Computed values

At the r²SCAN+rVV10 level, trigonal ordered W0.25Mo0.75Te0.5SeS0.5 (P3m1) shows an ε_2^inter(3 eV) of 15 and an ε_2^inter(5 eV) of 14.
At the DFT (r2SCAN) level, rhombohedral V7Ti6 (R-3m) shows a number of electrons in occupied 3d states per Ti atom of 2.9, a titanium 3d band centre (filled states only, Fermi level at zero) of -0.93 eV, a number of electrons in occupied 3d states per V atom of 4.1 and a vanadium 3d band centre (filled states only, Fermi level at zero) of -1.12 eV.
At the r²SCAN shifted to the HSE06 gap level, alpha-ZrS2O8 shows an a-axis refractive index at 589 nm of 1.82, a refractive index at 589 nm for light polarized along b of 1.81 and a refractive index along the c axis at 589 nm of 1.79.
At the r²SCAN with spin–orbit coupling level, orthorhombic InLaS3 (Pnma) (remark: The undoped crystal's own electrons and holes change the coefficient by 10 μV/K or more up to 10¹⁸ per cm³ at 900 K, and the second set's often at heavier doping and lower temperature too. Those values hang on the gap, and on giving electrons and holes the same relaxation time. r2SCAN usually makes a gap too narrow. HSE06 gives these bands a gap of 1.79 eV) shows a Seebeck tensor component S_aa at 900 K without doping of 109 μV/K, an intrinsic b-axis thermopower at 900 K of -374 μV/K and an intrinsic c-axis thermopower at 900 K of -696 μV/K.
According to r²SCAN+U, triclinic SrCaNiP2O8 (P-1) has a theoretical band-gap energy of 3.71 eV.
At the EAM (force field) level, epsilon-Fe (+1.5% biaxial strain parallel to (11-20)) shows an energy relative to the unstrained structure of 1.069 meV/atom and an avg. in-plane stress (+ = tension) of 0.991 GPa.
According to DFT (r2SCAN), Sr2OsN4 (P21/m) has a m_e* of 1.20 m0.
At the DFT (r2SCAN) level, monoclinic Ag7Se3S (Cm) shows an EFG tensor eigenvalue V_zz for S of -2.24 ×10²¹ V/m², a sulfur electric field gradient (EFG) asymmetry parameter of 0.68, an absolute value of eQV_zz/h at the sulfur nucleus of 3.76 MHz and a maximum sulfur nuclear quadrupole resonance (NQR) frequency of 2.02 MHz.